1. TaHfLaO₆ (Pna2₁): r2SCANh magnetic moment 0.0 μB/atom